Simulation summary

r2SCAN+rVV10 with HSE06 band edges predicts that the Se vacancy (V_Se) in ordered Mg0.5Zn0.5Se [P-4m2, no. 115] has a transition level above valence band (+2/0) of 1.56 eV, a transition level below conduction band (+2/0) of 1.38 eV, a transition level above valence band (0/-1) of 2.71 eV and a transition level below conduction band (0/-1) of 0.23 eV.
DD-RSH-CAM predicts that Al on the Mg site (Al_Mg) in ordered Mg0.5Zn0.5O [P3m1, no. 156] has a transition level above valence band (+1/0) of 5.36 eV and a transition level below conduction band (+1/0) of 0.08 eV.
r2SCAN with HSE06 band edges gives S on the F site (S_F) in Ba2ScO3F [I4mm, no. 107] a transition level above valence band (+1/-1) of 1.29 eV and a transition level below conduction band (+1/-1) of 3.75 eV.
DD-RSH-CAM predicts that the Ag vacancy (V_Ag) in K2AgAs3Se6 [P2_1/c, no. 14] (remark: further charges may be stable) has a transition level above valence band (0/-1) of 0.74 eV and a transition level below conduction band (0/-1) of 1.82 eV.
hybrid DFT (HSE06) predicts that As on the Se site (As_Se) in zinc-blende magnesium selenide (remark: further charges may be stable) has a transition level above valence band (+3/+1) of 0.28 eV, a transition level below conduction band (+3/+1) of 3.39 eV, a transition level above valence band (+1/0) of 0.94 eV, a transition level below conduction band (+1/0) of 2.72 eV, a transition level above valence band (0/-1) of 1.70 eV and a transition level below conduction band (0/-1) of 1.97 eV.
DFT (r2SCAN) predicts that a vacancy–C defect pair (V_Al–C_As) in zinc-blende aluminum arsenide [F-43m, no. 216] (remark: C_As–v_Al(0) can rearrange into a lower defect; C_As–v_Al can rearrange into a lower defect) has a transition level above valence band (0/-1) of 0.14 eV.
r2SCAN with HSE06 band edges predicts that the Ca vacancy (V_Ca) in ordered CaGe0.5Si0.5N2 [I-4, no. 82] (2c (0, 0.5, 0.25)) has a transition level above valence band (-1/-2) of 1.05 eV and a transition level below conduction band (-1/-2) of 3.96 eV.
DFT (r2SCAN) gives a Zn–Cl defect pair (Zn_Cu–Cl_O) in cuprite (cuprous oxide) (remark: the host may rearrange around Cl_O–Zn_Cu(-1)) a transition level above valence band (0/-1) of 0.57 eV.